MgNiGeO4 (Imma, no. 74) by r2SCAN+U -> S_vib(50 K) 2.8 J/(mol K), S_vib(100 K) 16.8 J/(mol K), S_vib(200 K) 61.6 J/(mol K), S_vib(298 K) 106.4 J/(mol K), S_vib(600 K) 207.9 J/(mol K), S_vib(1000 K) 291.9 J/(mol K)